Q: What does PET-OMAD-S (machine-learned potential) give for rocksalt yttrium monosulphide (space group Fm-3m, no. 225)?
A: The unit-cell volume (Z = 4) is 162.6 Å³.

Task: estimate the PBE result for SnZrPb2O6 (space group Pmm2, no. 25).
Answer: unit cell volume (10 atoms) 148.7 Å³ and volume per atom 14.87 Å³

Q: What does r2SCAN give for Al8As3N5 (space group I-4m2, no. 119)?
A: The unit cell volume is 456.4 Å³ and the number of atoms in the cell is 32.

Task: estimate the r2SCAN result for RhMgGe (space group Pnma, no. 62).
Answer: volume of the unit cell (12 atoms) 194.9 Å³ and volume per atom 16.24 Å³

Q: What does PBE give for LiNa3Br2Cl2 (space group Cmm2, no. 35)?
A: The cell volume V is 487.2 Å³ and the number of formula units Z is 2.

Q: What does r2SCAN give for cubic perovskite potassium bismuthate?
A: The unit cell volume (5 atoms) is 73.85 Å³.

Task: estimate the rVV10 result for PtHfS3Se (space group Cm, no. 8) (remark: doubtful: it relaxed to a cell whose proportions differ from the given one's by over 8%).
Answer: volume of the unit cell 264.0 Å³ and number of atoms in the cell 12

Task: estimate the r2SCAN result for post-perovskite gallia.
Answer: unit cell volume (Z = 4) 185.4 Å³

Q: What does r2SCAN+rVV10 give for zincblende hafnium monocarbide?
A: The unit cell volume is 126.0 Å³ and the number of formula units Z is 4.

Task: estimate the r2SCAN+rVV10 result for SnBa3O (space group Imma, no. 74).
Answer: volume of the unit cell 642.6 Å³ and number of formula units Z 4

Q: What does r2SCAN+SOC give for Ag3Si (space group P63/mmc, no. 194)?
A: The unit cell volume is 133.2 Å³, the number of formula units Z is 2 and the volume per atom is 16.66 Å³.

Q: What does r2SCAN+rVV10 give for molybdenum triselenide (MoSe3) (space group P1, no. 1)?
A: The unit-cell volume is 1629 Å³ and the number of formula units Z is 18.